Computed values

- trigonal InCuPbCl6 in P-31c: r2SCAN+rVV10 zz component of the Pb electric-field-gradient tensor in its principal axis system 0.38 ×10²¹ V/m², Pb-site field-gradient asymmetry parameter 0.00, zz component of the Cu electric-field-gradient tensor in its principal axis system 0.51 ×10²¹ V/m², Cu-site field-gradient asymmetry parameter 0.00, Cu quadrupolar coupling constant CQ (absolute value) 2.73 MHz, highest pure quadrupole resonance frequency of copper 1.37 MHz
- LaAg3(CN)6·3H2O in P63/mcm: r2SCAN+rVV10 zz component of the N electric-field-gradient tensor in its principal axis system -7.17 ×10²¹ V/m², N-site field-gradient asymmetry parameter 0.05, N quadrupolar coupling constant CQ (absolute value) 3.54 MHz, highest pure quadrupole resonance frequency of nitrogen 2.70 MHz, zz component of the H electric-field-gradient tensor in its principal axis system 3.82 ×10²¹ V/m², H-site field-gradient asymmetry parameter 0.14
- tetragonal TlRbSe2 in I4/mcm: r2SCAN+rVV10 zz component of the Se electric-field-gradient tensor in its principal axis system -30.8 ×10²¹ V/m², Se-site field-gradient asymmetry parameter 0.38
- cubic Al2Y6CN in Fm-3m: r2SCAN zz component of the Y electric-field-gradient tensor in its principal axis system -19.2 ×10²¹ V/m², Y-site field-gradient asymmetry parameter 0.00, zz component of the Al electric-field-gradient tensor in its principal axis system 0.00 ×10²¹ V/m², zz component of the C electric-field-gradient tensor in its principal axis system 0.00 ×10²¹ V/m², zz component of the N electric-field-gradient tensor in its principal axis system 0.00 ×10²¹ V/m²
- monoclinic PaPb2K3Te6 in C2/m: r2SCAN+rVV10 zz component of the Pb electric-field-gradient tensor in its principal axis system -3.73 ×10²¹ V/m², Pb-site field-gradient asymmetry parameter 0.16, zz component of the Pa electric-field-gradient tensor in its principal axis system 4.71 ×10²¹ V/m², Pa-site field-gradient asymmetry parameter 0.14
- monoclinic CaGe3S4 in Pm: r2SCAN+rVV10 zz component of the Ca electric-field-gradient tensor in its principal axis system -1.94 ×10²¹ V/m², Ca-site field-gradient asymmetry parameter 0.90, Ca quadrupolar coupling constant CQ (absolute value) 1.92 MHz, highest pure quadrupole resonance frequency of calcium 0.376 MHz
- orthorhombic Sn2CoO5 in Cmcm: r2SCAN+U zz component of the Co electric-field-gradient tensor in its principal axis system 7.15 ×10²¹ V/m², Co-site field-gradient asymmetry parameter 0.44, Co quadrupolar coupling constant CQ (absolute value) 72.6 MHz, highest pure quadrupole resonance frequency of cobalt 15.3 MHz, zz component of the Sn electric-field-gradient tensor in its principal axis system -4.94 ×10²¹ V/m², Sn-site field-gradient asymmetry parameter 0.30
- monoclinic ZrScCa2As4 in P2/m: r2SCAN zz component of the Sc electric-field-gradient tensor in its principal axis system -0.44 ×10²¹ V/m², Sc-site field-gradient asymmetry parameter 0.89, Sc quadrupolar coupling constant CQ (absolute value) 2.35 MHz, highest pure quadrupole resonance frequency of scandium 0.460 MHz, zz component of the Zr electric-field-gradient tensor in its principal axis system 1.22 ×10²¹ V/m², Zr-site field-gradient asymmetry parameter 0.96
- orthorhombic Ir3NiSi2 in Pmc21: r2SCAN zz component of the Ni electric-field-gradient tensor in its principal axis system -1.72 ×10²¹ V/m², Ni quadrupolar coupling constant CQ (absolute value) 6.74 MHz, highest pure quadrupole resonance frequency of nickel 3.37 MHz
- triclinic W2MgLi2O8 in P-1: r2SCAN zz component of the Li electric-field-gradient tensor in its principal axis system -0.047 ×10²¹ V/m², Li-site field-gradient asymmetry parameter 0.77, Li quadrupolar coupling constant CQ (absolute value) 0.046 MHz, highest pure quadrupole resonance frequency of lithium 0.025 MHz, zz component of the Mg electric-field-gradient tensor in its principal axis system -0.90 ×10²¹ V/m², Mg-site field-gradient asymmetry parameter 0.85
- tetragonal ZnIr2Ge in P4/mmm: r2SCAN zz component of the Zn electric-field-gradient tensor in its principal axis system -2.50 ×10²¹ V/m², Zn-site field-gradient asymmetry parameter 0.00, Zn quadrupolar coupling constant CQ (absolute value) 7.39 MHz, highest pure quadrupole resonance frequency of zinc 2.22 MHz, zz component of the Ge electric-field-gradient tensor in its principal axis system 0.68 ×10²¹ V/m², Ge-site field-gradient asymmetry parameter 0.00
- monoclinic Ga2Zn2Cu2Sc in C2/m: r2SCAN zz component of the Sc electric-field-gradient tensor in its principal axis system -1.94 ×10²¹ V/m², Sc-site field-gradient asymmetry parameter 0.85, Sc quadrupolar coupling constant CQ (absolute value) 10.3 MHz, highest pure quadrupole resonance frequency of scandium 2.04 MHz, zz component of the Cu electric-field-gradient tensor in its principal axis system -1.28 ×10²¹ V/m², Cu-site field-gradient asymmetry parameter 0.68
- orthorhombic Zn5Pt2Ba in Immm: r2SCAN zz component of the Ba electric-field-gradient tensor in its principal axis system 10.9 ×10²¹ V/m², Ba-site field-gradient asymmetry parameter 0.98, Ba quadrupolar coupling constant CQ (absolute value) 62.0 MHz, highest pure quadrupole resonance frequency of barium 35.6 MHz
- AgAl(SO4)2 in C2/m: r2SCAN zz component of the S electric-field-gradient tensor in its principal axis system -3.23 ×10²¹ V/m², S-site field-gradient asymmetry parameter 0.31, S quadrupolar coupling constant CQ (absolute value) 5.41 MHz, highest pure quadrupole resonance frequency of sulfur 2.75 MHz
- tetragonal Mo2VGe in P42/mmc: r2SCAN zz component of the V electric-field-gradient tensor in its principal axis system -0.05 ×10²¹ V/m², V-site field-gradient asymmetry parameter 0.00, V quadrupolar coupling constant CQ (absolute value) 0.069 MHz, highest pure quadrupole resonance frequency of vanadium 0.015 MHz, zz component of the Mo electric-field-gradient tensor in its principal axis system 4.24 ×10²¹ V/m², Mo-site field-gradient asymmetry parameter 0.53
- tetragonal Zn12Pd3Mn in P4/mmm: r2SCAN zz component of the Mn electric-field-gradient tensor in its principal axis system 1.68 ×10²¹ V/m², Mn-site field-gradient asymmetry parameter 0.00, Mn quadrupolar coupling constant CQ (absolute value) 13.4 MHz, highest pure quadrupole resonance frequency of manganese 4.02 MHz
- rhombohedral In2CaAs2O7 in R32: r2SCAN zz component of the Ca electric-field-gradient tensor in its principal axis system -1.69 ×10²¹ V/m², Ca-site field-gradient asymmetry parameter 0.00, Ca quadrupolar coupling constant CQ (absolute value) 1.66 MHz, highest pure quadrupole resonance frequency of calcium 0.356 MHz, zz component of the In electric-field-gradient tensor in its principal axis system -7.40 ×10²¹ V/m², In-site field-gradient asymmetry parameter 0.00
- Mg14ZrZn in P-6m2: r2SCAN zz component of the Zr electric-field-gradient tensor in its principal axis system 2.16 ×10²¹ V/m², Zr-site field-gradient asymmetry parameter 0.00, Zr quadrupolar coupling constant CQ (absolute value) 9.19 MHz, highest pure quadrupole resonance frequency of zirconium 2.76 MHz, zz component of the Zn electric-field-gradient tensor in its principal axis system 0.46 ×10²¹ V/m², Zn-site field-gradient asymmetry parameter 0.00
- orthorhombic Ga2BaSe4 in Cccm: r2SCAN+rVV10 zz component of the Ba electric-field-gradient tensor in its principal axis system 5.35 ×10²¹ V/m², Ba-site field-gradient asymmetry parameter 0.26, Ba quadrupolar coupling constant CQ (absolute value) 30.5 MHz, highest pure quadrupole resonance frequency of barium 15.4 MHz, zz component of the Ga electric-field-gradient tensor in its principal axis system -1.76 ×10²¹ V/m², Ga-site field-gradient asymmetry parameter 0.30
- trigonal BiPoCl in P3m1: r2SCAN+rVV10 zz component of the Cl electric-field-gradient tensor in its principal axis system 0.30 ×10²¹ V/m², Cl-site field-gradient asymmetry parameter 0.00, Cl quadrupolar coupling constant CQ (absolute value) 0.596 MHz, highest pure quadrupole resonance frequency of chlorine 0.298 MHz
- CaMgIr in Pnma: r2SCAN zz component of the Ca electric-field-gradient tensor in its principal axis system 1.08 ×10²¹ V/m², Ca-site field-gradient asymmetry parameter 0.01, Ca quadrupolar coupling constant CQ (absolute value) 1.07 MHz, highest pure quadrupole resonance frequency of calcium 0.228 MHz, zz component of the Mg electric-field-gradient tensor in its principal axis system -0.60 ×10²¹ V/m², Mg-site field-gradient asymmetry parameter 0.18
- δ-platinum dibismuthide: r2SCAN+rVV10 zz component of the Bi electric-field-gradient tensor in its principal axis system 13.0 ×10²¹ V/m², Bi-site field-gradient asymmetry parameter 0.51, Bi quadrupolar coupling constant CQ (absolute value) 132 MHz, highest pure quadrupole resonance frequency of bismuth 21.6 MHz
- La2PdAu3Al4 in P-4m2: r2SCAN zz component of the La electric-field-gradient tensor in its principal axis system 6.16 ×10²¹ V/m², La-site field-gradient asymmetry parameter 0.02, La quadrupolar coupling constant CQ (absolute value) 30.7 MHz, highest pure quadrupole resonance frequency of lanthanum 6.58 MHz, zz component of the Pd electric-field-gradient tensor in its principal axis system 2.00 ×10²¹ V/m², Pd-site field-gradient asymmetry parameter 0.00
- Mn3C in P6322: r2SCAN zz component of the Mn electric-field-gradient tensor in its principal axis system -7.68 ×10²¹ V/m², Mn-site field-gradient asymmetry parameter 0.33, Mn quadrupolar coupling constant CQ (absolute value) 61.3 MHz, highest pure quadrupole resonance frequency of manganese 18.0 MHz, zz component of the C electric-field-gradient tensor in its principal axis system -0.38 ×10²¹ V/m², C-site field-gradient asymmetry parameter 0.78
- hexagonal InNb2B in P63/mmc: r2SCAN zz component of the Nb electric-field-gradient tensor in its principal axis system 4.76 ×10²¹ V/m², Nb-site field-gradient asymmetry parameter 0.00, Nb quadrupolar coupling constant CQ (absolute value) 36.8 MHz, highest pure quadrupole resonance frequency of niobium 6.14 MHz, zz component of the In electric-field-gradient tensor in its principal axis system -21.4 ×10²¹ V/m², In-site field-gradient asymmetry parameter 0.00
- tetragonal NaRbO in P4/nmm: r2SCAN zz component of the Rb electric-field-gradient tensor in its principal axis system -0.101 ×10²¹ V/m², Rb-site field-gradient asymmetry parameter 0.00, Rb quadrupolar coupling constant CQ (absolute value) 0.325 MHz, highest pure quadrupole resonance frequency of rubidium 0.163 MHz, zz component of the Na electric-field-gradient tensor in its principal axis system 0.61 ×10²¹ V/m², Na-site field-gradient asymmetry parameter 0.00
- monoclinic SrPtP2O8 in C2/c: r2SCAN zz component of the Sr electric-field-gradient tensor in its principal axis system -6.18 ×10²¹ V/m², Sr-site field-gradient asymmetry parameter 0.41, Sr quadrupolar coupling constant CQ (absolute value) 45.6 MHz, highest pure quadrupole resonance frequency of strontium 7.49 MHz, zz component of the P electric-field-gradient tensor in its principal axis system -2.80 ×10²¹ V/m², P-site field-gradient asymmetry parameter 0.20
- triclinic Ti2ScLi3S6 in P-1: r2SCAN zz component of the Sc electric-field-gradient tensor in its principal axis system -0.51 ×10²¹ V/m², Sc-site field-gradient asymmetry parameter 0.81, Sc quadrupolar coupling constant CQ (absolute value) 2.70 MHz, highest pure quadrupole resonance frequency of scandium 0.537 MHz
- orthorhombic GaYLa in Pnma: r2SCAN zz component of the Ga electric-field-gradient tensor in its principal axis system 1.05 ×10²¹ V/m², Ga-site field-gradient asymmetry parameter 0.02, Ga quadrupolar coupling constant CQ (absolute value) 4.34 MHz, highest pure quadrupole resonance frequency of gallium 2.17 MHz
- monoclinic C15H17NO3 in P21: r2SCAN+rVV10 zz component of the N electric-field-gradient tensor in its principal axis system -11.1 ×10²¹ V/m², N-site field-gradient asymmetry parameter 0.78, N quadrupolar coupling constant CQ (absolute value) 5.49 MHz, highest pure quadrupole resonance frequency of nitrogen 5.18 MHz
- tetragonal CuPtLaGe2 in I-4m2: r2SCAN zz component of the La electric-field-gradient tensor in its principal axis system -1.29 ×10²¹ V/m², La-site field-gradient asymmetry parameter 0.00, La quadrupolar coupling constant CQ (absolute value) 6.43 MHz, highest pure quadrupole resonance frequency of lanthanum 1.38 MHz, zz component of the Cu electric-field-gradient tensor in its principal axis system 0.23 ×10²¹ V/m², Cu-site field-gradient asymmetry parameter 0.00
- tetragonal Ga3Ag4MgCa2 in P-4m2: r2SCAN zz component of the Ca electric-field-gradient tensor in its principal axis system 1.09 ×10²¹ V/m², Ca-site field-gradient asymmetry parameter 0.43, Ca quadrupolar coupling constant CQ (absolute value) 1.08 MHz, highest pure quadrupole resonance frequency of calcium 0.227 MHz, zz component of the Mg electric-field-gradient tensor in its principal axis system 0.03 ×10²¹ V/m²